Compound, Space group, Functional, Result
AuGaS2, I-42m, rVV10, cell volume 391.3 Å³; number of atoms in the cell 16
Cu2SiTe2S, "Cm, No. 8", HISS+SOC, cell volume 274.2 Å³; number of atoms in the cell 12
InZnVO4, P2221, PBE+U, cell volume 342.2 Å³; number of formula units Z 4; volume per atom 12.22 Å³
V2GeAs, P21/m, r2SCAN meta-GGA, cell volume (8 atoms) 127.7 Å³
rubidium neodymium scandium selenide (Rb2NdScSe4), "R-3m, No. 166", r2SCAN+rVV10, cell volume (hexagonal axes) 715.4 Å³; number of atoms in the cell 24; volume per atom 29.81 Å³
FeAlGe, P4/nmm, r2SCAN meta-GGA, cell volume 84.54 Å³; number of atoms in the cell 6
YNbO4, P21, GGA-PBEsol, cell volume 141.3 Å³; number of atoms in the cell 12
BaGeO2S, "P4/mmm, No. 123", MACE-MPA-0 (machine-learned potential), cell volume 84.53 Å³; number of formula units Z 1